Calculated properties

Crystal	Symmetry	Functional	Result
La3Mg2Au3Sn	Amm2	r2SCAN	resistivity times mean free path along worst axis 51.5 ×10⁻¹⁶ Ω m²
La2Rh5Zn2Bi	P4/mbm	r2SCAN	plasma frequency 3.42 eV; rms Fermi velocity 4.76 ×10⁵ m/s; resistivity times mean free path 21.1 ×10⁻¹⁶ Ω m²; lowest plasma frequency 2.75 eV; highest plasma frequency 4.46 eV; resistivity times mean free path along best axis 13.2 ×10⁻¹⁶ Ω m²
HgN2	C2/m	r2SCAN	mean electron mass 0.21 electron masses
cubic NiAl(110)/tetragonal AgGaS2(101) interface	-	r2SCAN+rVV10	shortest distance across 2.34 Å; interface dipole 0.21 eV